DFT results

1. Sc₃Au₂Zn₂ (No. 65): DFT-r2SCAN shear modulus 39.5 GPa, Young's modulus 104 GPa, Poisson ratio 0.32, density 8.56 g/cm³, hydrostatic bulk modulus 96.9 GPa, universal anisotropy index 0.54
2. BaLa2O4 (Pnma), Y on Ba's site: DFT-HSE06 (remark: further charges may be stable) transition level above valence band (+1/0) 4.53 eV, transition level below conduction band (+1/0) 0.01 eV
3. MgZrMn₄ (No. 216): DFT-r2SCAN nearest neighbours (Mn–Mn) 2.59 Å, nearest neighbours (Mg–Mn) 3.05 Å, nearest neighbours (Zr–Mn) 3.05 Å
4. TiAl28 (I-43m): DFT-r2SCAN electrons per atom (filled shells, Ti 3d) 3.0, band centre from the Fermi level (filled shells, Ti 3d) -1.60 eV, electrons per atom (filled shells, Al 3p) 2.1, band centre from the Fermi level (filled shells, Al 3p) -4.41 eV
5. Ba₂PtCu (No. 38): DFT-PBEsol volume 29 Å³/atom
6. TaW (Cmmm): DFT-HSE06 density of states within about 0.2 eV of the Fermi level 0.609 states/eV per atom, mean Fermi velocity 7.837 10⁵ m/s
7. NdCuIn (11-21) (No. 189), 2 Cu termination above 2 Nd: DFT-r2SCAN work function 3.3 eV
8. Y₆GaAs₂Se₃ (No. 12): DFT-r2SCAN elastic constant (C11) 162 GPa, elastic constant (C12) 28.7 GPa, elastic constant (C13) 29.4 GPa, elastic constant (C22) 129 GPa, elastic constant (C23) 67.9 GPa, elastic constant (C33) 135 GPa
9. Ag₂ScGaSe₄ (No. 82): r²SCAN+rVV10 theoretical band gap 1.8 eV
10. Hf₂TiZn (No. 123): DFT-r2SCAN (remark: metallic, and in good metals electrons carry most of the heat) bulk over shear modulus 2.95, longitudinal sound speed 3.98 km/s, transverse sound speed 1.92 km/s, mean sound speed 2.16 km/s, Debye temperature 241 K, minimum lattice thermal conductivity 0.61 W/(m K)
11. Na₅Co₂S₄Br (No. 107): DFT-r2SCAN rms displacement along one axis at 298 K (Na) 0.150 Å, rms displacement along one axis at 298 K (Co) 0.107 Å, rms displacement along one axis at 298 K (S) 0.110 Å, rms displacement along one axis at 298 K (Br) 0.159 Å
12. BaPdTe (I41md), holes: HSE06 with spin–orbit coupling Seebeck coefficient at 900 K (doping 1e+18 per cm³) 583 μV/K, Seebeck coefficient at 900 K (doping 1e+19 per cm³) 490 μV/K, Seebeck coefficient at 900 K (doping 1e+20 per cm³) 297 μV/K, Seebeck coefficient at 900 K (doping 1e+21 per cm³) 121 μV/K
13. Ti₃NbFe₄ (No. 123): DFT-r2SCAN bulk modulus 111 GPa
14. SmScFe₂Si₂ (No. 129), NSP calculation: DFT-r2SCAN volume 17 Å³/atom
15. RbTl2NbO4 (Pmn21): r²SCAN+rVV10 mean Bader charge (Rb) 0.84 e, mean Bader charge (Tl) 0.69 e, mean Bader charge (Nb) 2.64 e, mean Bader charge (O) -1.22 e
16. SrCd₂As₂ (No. 164): r²SCAN+rVV10 mean on site force constant (Sr) 68 N/m, mean on site force constant (Cd) 73 N/m, mean on site force constant (As) 106 N/m
17. FeSnWO6 (C2/c): r²SCAN+U sizes of spin moments (with spin-orbit coupling, Fe) 3.49 μB
18. cubic MgSe(100) covered by rhombohedral Bi₂Te₂Se(0001): r²SCAN+rVV10 work of separation 0.32 J/m², shortest distance across 3.29 Å, interface dipole -0.18 eV
19. cubic Si(111) covered by InSe(0001) (P-6m2), fit 2: r²SCAN+rVV10 shortest distance across 2.28 Å
20. Zr₃WSe₈ (No. 166): rVV10 bulk modulus 37 GPa
21. CoNiPt₄ (No. 123): DFT-r2SCAN volume 14 Å³/atom
22. ordered Mg₀.₈Cd₀.₂Te (11-20) (No. 160): DFT-r2SCAN surface ionization energy 5.9 eV
23. CoZn₃ (No. 139): DFT-r2SCAN (remark: With all its spins parallel, the crystal lies 2.2 meV per spin above this order in r2SCAN, which is far less than in the model. So its spins don't follow the model, and none of these values can be relied on) mean spins with what they induce (Co) 1.14 μB
24. La₃MgAl₂ (No. 164): DFT-r2SCAN electrons per atom (filled shells, La 5d) 2.4, band centre from the Fermi level (filled shells, La 5d) -1.49 eV, electrons per atom (filled shells, La 4f) 0.1, band centre from the Fermi level (filled shells, La 4f) -0.81 eV, electrons per atom (filled shells, Al 3p) 2.1, band centre from the Fermi level (filled shells, Al 3p) -1.30 eV
25. Sr₆As₂PTe (No. 14): r²SCAN+rVV10 theoretical band gap 0.0 eV
26. ZrPd₈Cu₂ (No. 12): DFT-r2SCAN quadrupole coupling size (Cu) 3.74 MHz, highest NQR line (Cu) 1.96 MHz
27. MgNi₃S₄ (No. 215): DFT-PBEsol volume 16 Å³/atom
28. PdCu₂Au (No. 123): DFT-r2SCAN plasma frequency 6.67 eV, rms Fermi velocity 9.42 ×10⁵ m/s, resistivity times mean free path 10.9 ×10⁻¹⁶ Ω m², lowest plasma frequency 6.37 eV, highest plasma frequency 7.23 eV, resistivity times mean free path along best axis 9.33 ×10⁻¹⁶ Ω m²
29. LiMnVO₄ (No. 63): r²SCAN+U electron density of states mass 7.6 m_e, effective density of conduction states at 300 K 5.2e+20 per cm³, distance to the next conduction band of its spin 0.00 eV, hole mass 7.0 m_e, hole density of states mass 7.9 m_e, effective density of valence states at 300 K 5.6e+20 per cm³
30. V4Cr2Ga3C3 (C2/c): DFT-r2SCAN nearest neighbours (V–C) 2.00 Å, nearest neighbours (Cr–C) 2.01 Å, nearest neighbours (Cr–Ga) 2.64 Å
31. Hf₂ZrCo₃ (No. 123): DFT-r2SCAN magnetisation 0.35 T, spin polarisation at Fermi level 60 %
32. HfSi on ZnTe(110): DFT-r2SCAN interface energy 1.00 J/m²